First-principles data

Task: estimate the r²SCAN result for MnCo<sub>2</sub>Zn in Fm-3m (remark: doubtful).
Answer: orbital part of the moment on the most strongly magnetic element 0.007 μ_B

Q: What does GGA-PBEsol give for MnTiMoCo in P4mm?
A: The orbital part of the moment on the most strongly magnetic element is 0.001 μ_B.